Crystal & Space group & Case & Functional & Remark & Result \\
\hline
SnHPO4 & P2_1/c & Cl-for-O substitution, Wyckoff position 4e at (0.49, 0.08, 0.77) & r2SCAN+rVV10 with HSE06 band edges & - & transition level above valence band (+1/-1) 2.40 eV; transition level below conduction band (+1/-1) 2.05 eV \\
ZrO2 & P42/nmc & N on O's site & r2SCAN with HSE06 band edges & further charges may be stable & transition level above valence band (+1/-1) 2.32 eV; transition level below conduction band (+1/-1) 3.38 eV \\
SrTiO3 & P4mm & Sr on Ti's site & r2SCAN with HSE06 band edges & further charges may be stable; By its imaginary polar vibration the perfect crystal would distort at 0 K, and these numbers are for the undistorted form & transition level above valence band (-1/-2) 0.62 eV; transition level below conduction band (-1/-2) 2.74 eV \\
high-temperature BaGeO3 & - & O monovacancy, Wyckoff site 4a, x = 0.24, y = 0.1, z = 0.59 & hybrid DFT (HSE06) & further charges may be stable & transition level above valence band (+2/0) 2.49 eV; transition level below conduction band (+2/0) 2.99 eV \\
Ca4SiN4 & P2_1/c & H interstitial & r2SCAN with HSE06 band edges & further charges may be stable & transition level above valence band (+1/-1) 1.51 eV; transition level below conduction band (+1/-1) 0.96 eV \\
CaF2 & Fm-3m & pair made of a F self-interstitial and a Ca monovacancy & hybrid DFT (HSE06) & the host may rearrange around v_Ca–F_i(+1) & transition level above valence band (+1/0) 0.86 eV; transition level below conduction band (+1/0) 8.59 eV \\
ordered InAs0.5P0.5 & I-42d & Mg-for-In substitution & r2SCAN+rVV10 with HSE06 band edges & - & transition level above valence band (0/-1) 0.03 eV; transition level below conduction band (0/-1) 0.88 eV \\
tetragonal In2S3 & - & antisite In on the S sublattice, 16h site at (0, 0.01, 0.08) & hybrid DFT (HSE06) & further charges may be stable & transition level above valence band (+3/+2) 1.72 eV; transition level below conduction band (+3/+2) 0.15 eV; transition level above valence band (+2/+1) 1.80 eV; transition level below conduction band (+2/+1) 0.07 eV; transition level above valence band (+1/0) 1.85 eV; transition level below conduction band (+1/0) 0.02 eV \\
chalcopyrite MgSnP2 & - & P monovacancy & hybrid DFT (HSE06) & - & transition level above valence band (+3/+1) 0.01 eV; transition level below conduction band (+3/+1) 2.08 eV; transition level above valence band (+1/0) 0.91 eV; transition level below conduction band (+1/0) 1.19 eV; transition level above valence band (0/-1) 1.23 eV; transition level below conduction band (0/-1) 0.87 eV \\
Ag2Zr(SeO3)2F2 & Cmce & Zr monovacancy & hybrid DFT (HSE06) & - & transition level above valence band (-2/-3) 0.85 eV; transition level below conduction band (-2/-3) 2.91 eV; transition level above valence band (-3/-4) 2.40 eV; transition level below conduction band (-3/-4) 1.36 eV \\
SiS2 & P2_1/c & P-for-S substitution, Wyckoff position 4e at (0.25, 0.14, 0.49) & hybrid DFT (HSE06) & - & transition level above valence band (+1/0) 1.28 eV; transition level below conduction band (+1/0) 2.81 eV; transition level above valence band (0/-1) 2.24 eV; transition level below conduction band (0/-1) 1.84 eV \\
BiInS3 & Pnma & Bi on In's site & hybrid DFT (HSE06) & further charges may be stable & transition level above valence band (+2/+1) 0.29 eV; transition level below conduction band (+2/+1) 1.89 eV; transition level above valence band (+1/0) 0.54 eV; transition level below conduction band (+1/0) 1.64 eV \\
niningerite (MgS) & - & Li interstitial & hybrid DFT (HSE06) & - & transition level above valence band (+1/0) 3.78 eV; transition level below conduction band (+1/0) 0.02 eV \\
ordered MgTe0.5Se0.5 & Cm & Se self-interstitial & r2SCAN+rVV10 with HSE06 band edges & - & transition level above valence band (0/-1) 2.23 eV; transition level below conduction band (0/-1) 0.79 eV; transition level above valence band (-1/-2) 2.32 eV; transition level below conduction band (-1/-2) 0.69 eV \\
Li3AlN2 & Ia-3 & interstitial N & DD-RSH-CAM & - & transition level above valence band (-1/-3) 5.12 eV; transition level below conduction band (-1/-3) 0.04 eV \\
MgO & - & pair made of a Na-for-Mg substitution and a N-for-O substitution & DFT (r2SCAN) & N_O–Na_Mg(+4) may not be converged & transition level above valence band (+4/+3) -0.84 eV \\
BaMg2P2 & P-3m1 & Ho-for-Ba substitution & hybrid DFT (HSE06) & 4f levels left out & transition level above valence band (+1/0) 1.76 eV; transition level below conduction band (+1/0) 0.03 eV \\
Li2CaGeO4 & I-42m & Ni-for-Li substitution & hybrid DFT (HSE06) & - & transition level above valence band (+2/+1) 0.32 eV; transition level below conduction band (+2/+1) 5.86 eV; transition level above valence band (+1/0) 3.62 eV; transition level below conduction band (+1/0) 2.55 eV \\
HfO2 & Pca2_1 & pair made of an O self-interstitial and a F-for-O substitution & hybrid DFT (HSE06) & F_O–O_i(-1) has rearranged away from the named sites; the host may rearrange around F_O–O_i(-3) & transition level above valence band (-1/-3) 5.49 eV; transition level below conduction band (-1/-3) 0.59 eV \\
Sr3O(CO4) & I4/mcm & Li on Sr's site, site 8h at 0.18 0.68 0 & DD-RSH-CAM & - & transition level above valence band (+1/-1) 2.45 eV; transition level below conduction band (+1/-1) 5.92 eV \\
Sr2SnO4 & Cmce & Li-for-Sr substitution & hybrid DFT (HSE06) & further charges may be stable & transition level above valence band (+1/-1) 0.83 eV; transition level below conduction band (+1/-1) 3.78 eV \\
Ba4SeS3 & Cmmm & N on S's site, site 2d at 0 0 0.5 & r2SCAN+rVV10 with HSE06 band edges & - & transition level above valence band (0/-1) 1.90 eV; transition level below conduction band (0/-1) 1.09 eV \\
cubic BAs & F-43m & O on As's site & r2SCAN with HSE06 band edges & - & transition level above valence band (+1/0) 0.29 eV; transition level below conduction band (+1/0) 1.54 eV \\
Y2ZnO4 & C2/m & Zn monovacancy & hybrid DFT (HSE06) & - & transition level above valence band (+2/+1) 0.72 eV; transition level below conduction band (+2/+1) 3.91 eV \\